Calculated properties

We ran r2SCAN+U on Ba3MnSb2O6 (P-3m1) and found that its phonon entropy S_ph(50 K) is 38 J/(mol K), its phonon entropy S_ph(100 K) is 120 J/(mol K), its phonon entropy S_ph(200 K) is 259 J/(mol K), its phonon entropy S_ph(298 K) is 360 J/(mol K), its phonon entropy S_ph(600 K) is 556 J/(mol K) and its phonon entropy S_ph(1000 K) is 704 J/(mol K). We ran DFT (r2SCAN) on TaCoNi6 (P4/mmm) and found that its energy above the ground-state hull is 48 meV per atom, its cohesive energy per atom is 5.20 eV atom⁻¹, its Fermi-level density of states is 0.74 per eV per atom, its bare electronic specific heat coefficient γ is 14.00 mJ/(mol K²), its ρ is 10.82 g/cm3 and its formation energy with SOC is -0.132 eV atom⁻¹. When Rh7Zn5B3 (Pmma) is calculated with DFT (r2SCAN), the energy above the ground-state hull is 0.0 meV per atom, the cohesive energy per atom is 4.75 eV atom⁻¹, the Fermi-level density of states is 0.29 per eV per atom, the bare electronic specific heat coefficient γ is 10.2 mJ/(mol K²) and the ρ is 9.85 g/cm3. When Cu5GaSi (Cmcm) is calculated with DFT (r2SCAN), the energy above the ground-state hull is 74 meV per atom, the cohesive energy per atom is 3.87 eV atom⁻¹, the Fermi-level density of states is 0.24 per eV per atom, the bare electronic specific heat coefficient γ is 4.06 mJ/(mol K²) and the ρ is 7.88 g/cm3. When Hf2ZnAl (Amm2) is calculated with DFT (r2SCAN), the energy above the ground-state hull is 31 meV per atom, the cohesive energy per atom is 4.79 eV atom⁻¹, the Fermi-level density of states is 0.59 per eV per atom, the bare electronic specific heat coefficient γ is 5.56 mJ/(mol K²), the ρ is 10.09 g/cm3 and the formation energy with SOC is -0.343 eV atom⁻¹. When Sc2Ir5P2 (P4/mmm) is calculated with DFT (r2SCAN), the energy above the ground-state hull is 0.0 meV per atom, the cohesive energy per atom is 6.58 eV atom⁻¹, the Fermi-level density of states is 0.33 per eV per atom, the bare electronic specific heat coefficient γ is 6.93 mJ/(mol K²), the ρ is 13.66 g/cm3 and the formation energy with SOC is -0.953 eV atom⁻¹. We ran PBEsol+DMFT on Pt3Ni5 (P4/mmm) and found that its electronic heat capacity coefficient is 71.408 mJ/(mol K²). When ordered W0.75Mo0.25 (P2/m) is calculated with DFT (r2SCAN), the energy above the ground-state hull is 5 meV per atom, the cohesive energy per atom is 7.38 eV atom⁻¹, the Fermi-level density of states is 0.42 per eV per atom, the bare electronic specific heat coefficient γ is 0.99 mJ/(mol K²), the ρ is 16.96 g/cm3 and the formation energy with SOC is 0.007 eV atom⁻¹. We ran DFT (r2SCAN) on RuCuZnGa (Pmmm) and found that its energy above the ground-state hull is 19 meV per atom, its cohesive energy per atom is 3.84 eV atom⁻¹, its Fermi-level density of states is 0.35 per eV per atom, its bare electronic specific heat coefficient γ is 3.28 mJ/(mol K²) and its ρ is 9.51 g/cm3. When Ba6Pd2AgAu (R3) is calculated with DFT (r2SCAN), the energy above the ground-state hull is 48 meV per atom, the cohesive energy per atom is 3.11 eV atom⁻¹, the Fermi-level density of states is 0.49 per eV per atom, the bare electronic specific heat coefficient γ is 11.5 mJ/(mol K²), the ρ is 5.21 g/cm3 and the formation energy with SOC is -0.430 eV atom⁻¹. When ordered FeSn0.5Si0.5 (Immm) is calculated with PBEsol+DMFT, the electronic heat capacity coefficient is 3.488 mJ/(mol K²). We ran PBEsol+DMFT on Ni7Sn (P-6m2) (on the lattice of Ni7Ge) and found that its electronic heat capacity coefficient is 79.512 mJ/(mol K²). When Zn4Ta2O9 (P-3c1) (element: Zn) is calculated with r2SCAN, harmonic, the upper-to-lower edge frequency ratio of the lowest phonon band gap (r2SCAN, 1 if no gap) is 1, the r2SCAN ZPE is 62.1 meV per atom, the harmonic vibrational entropy at 298 K from r2SCAN is 324 J/(mol K), the average vibrational frequency of Zn (r2SCAN) is 167 cm^-1, the mean force constant of Zn (r2SCAN) is 133 N/m and the RMS displacement of Zn along one axis at 0 K (r2SCAN) is 0.0436 angstrom. We ran PBEsol+DMFT on Cr12IrRh3 (Fm-3) and found that its electronic heat capacity coefficient is 93.62 mJ/(mol K²). We ran DFT (r2SCAN) on La4YMg2 (R-3m) and found that its energy above the ground-state hull is 61 meV per atom, its cohesive energy per atom is 3.34 eV atom⁻¹, its Fermi-level density of states is 1.11 per eV per atom, its bare electronic specific heat coefficient γ is 18.27 mJ/(mol K²) and its ρ is 4.91 g/cm3. When SrCa2PdPt6B2 (R-3m) is calculated with DFT (r2SCAN), the energy above the ground-state hull is 15 meV per atom, the cohesive energy per atom is 5.56 eV atom⁻¹, the Fermi-level density of states is 0.20 per eV per atom, the bare electronic specific heat coefficient γ is 5.6 mJ/(mol K²), the ρ is 12.07 g/cm3 and the formation energy with SOC is -0.828 eV atom⁻¹. When MgSnO2F2 (Pca21) is calculated with r2SCAN, harmonic, at constant volume, the lattice specific heat at 298 K in the harmonic approximation (r2SCAN) is 116.4 J/(mol K). When Cr2Cu3Sb4 (P63/mmc) is calculated with DFT (r2SCAN), the energy above the ground-state hull is 109 meV per atom, the cohesive energy per atom is 3.16 eV atom⁻¹, the Fermi-level density of states is 0.41 per eV per atom, the bare electronic specific heat coefficient γ is 8.64 mJ/(mol K²), the ρ is 7.80 g/cm3 and the formation energy with SOC is 0.046 eV atom⁻¹. When YNi3Al2 (P6/mmm) is calculated with DFT (r2SCAN), the energy above the ground-state hull is 13 meV per atom, the cohesive energy per atom is 4.81 eV atom⁻¹, the Fermi-level density of states is 0.46 per eV per atom, the bare electronic specific heat coefficient γ is 6.54 mJ/(mol K²) and the ρ is 6.02 g/cm3. When VFeIrPt (Pmmm) is calculated with PBEsol+DMFT, the electronic heat capacity coefficient is 13.156 mJ/(mol K²). When Hf3CoBi (P21/m) is calculated with DFT (r2SCAN), the energy above the ground-state hull is 86 meV per atom, the cohesive energy per atom is 5.45 eV atom⁻¹, the Fermi-level density of states is 0.66 per eV per atom, the bare electronic specific heat coefficient γ is 7.80 mJ/(mol K²), the ρ is 12.85 g/cm3 and the formation energy with SOC is -0.221 eV atom⁻¹. We ran r2SCAN, harmonic on ordered Sn0.25Ge0.25Si0.5 (I-42d) and found that its upper-to-lower edge frequency ratio of the lowest phonon band gap (r2SCAN, 1 if no gap) is 1.47, its r2SCAN ZPE is 44.5 meV per atom and its harmonic vibrational entropy at 298 K from r2SCAN is 27.6 J/(mol K). When Ni4Zn5 (I4/mmm) is calculated with PBEsol+DMFT, the electronic heat capacity coefficient is 12.312 mJ/(mol K²). We ran DFT (r2SCAN) on HfAuIn (F-43m) and found that its lowest ω_opt(Γ) (< 0 if imaginary) is 137.7 cm^-1, its α_V/3 (300 K) is 8.117 ppm/K, its overall Grueneisen parameter (T = 300 K) is 1.690, its isobaric heat capacity at 300 K is 73.35 J/(mol K) and its absolute entropy at 298.15 K is 118.83 J/(mol K). When LaScHfO5 (Pnma) is calculated with PET-MAD, harmonic, on a structure that the potential relaxed and DFT didn't, the upper-to-lower edge frequency ratio of the lowest phonon band gap (machine-learning potential, 1 if no gap) is 1, the E_ZP (ML potential) is 61.4 meV per atom and the harmonic lattice entropy at 298 K from ML force field phonons is 167.2 J/(mol K). We ran DFT (r2SCAN) on Au2Zn3 (Fdd2) and found that its energy above the ground-state hull is 36 meV per atom, its cohesive energy per atom is 2.43 eV atom⁻¹, its Fermi-level density of states is 0.22 per eV per atom, its bare electronic specific heat coefficient γ is 2.60 mJ/(mol K²), its ρ is 12.74 g/cm3 and its formation energy with SOC is -0.184 eV atom⁻¹. We ran DFT (r2SCAN) on Eu2RuRh4B4 (Fmmm) and found that its energy above the ground-state hull is 9 meV per atom, its cohesive energy per atom is 5.85 eV atom⁻¹, its Fermi-level density of states is 0.63 per eV per atom, its bare electronic specific heat coefficient γ is 16.4 mJ/(mol K²) and its ρ is 9.33 g/cm3. When β-PbO (Pbcm) is calculated with r2SCAN+rVV10, the C_V at 50 K is 16.8 J/(mol K), the C_V at 100 K is 27.0 J/(mol K), the C_V at 200 K is 39.2 J/(mol K), the C_V at 298 K is 44.2 J/(mol K), the C_V at 600 K is 48.4 J/(mol K) and the C_V at 1000 K is 49.4 J/(mol K). As measured, PbO (Pbcm) has a heat capacity of 45.78 J/(mol K) (yellow, orthorhombic, 298 K). When CrFe2Ni5 (I4/mmm) is calculated with DFT (r2SCAN), the energy above the ground-state hull is 74 meV per atom, the cohesive energy per atom is 4.55 eV atom⁻¹, the Fermi-level density of states is 0.67 per eV per atom, the bare electronic specific heat coefficient γ is 12.72 mJ/(mol K²) and the ρ is 8.50 g/cm3. When Y3ScRh4 (P4/mmm) is calculated with DFT (r2SCAN), the energy above the ground-state hull is 21 meV per atom, the cohesive energy per atom is 5.67 eV atom⁻¹, the Fermi-level density of states is 0.38 per eV per atom, the bare electronic specific heat coefficient γ is 7.12 mJ/(mol K²) and the ρ is 7.87 g/cm3. We ran PBEsol+DMFT on VSn (P6/mmm) (-2% (10-10) biaxial strain) and found that its electronic heat capacity coefficient is 7.072 mJ/(mol K²). When Nb6NiAs2 (P-62m) is calculated with DFT (r2SCAN), the energy above the ground-state hull is 64 meV per atom, the cohesive energy per atom is 5.87 eV atom⁻¹, the Fermi-level density of states is 0.81 per eV per atom, the bare electronic specific heat coefficient γ is 17.19 mJ/(mol K²) and the ρ is 8.51 g/cm3.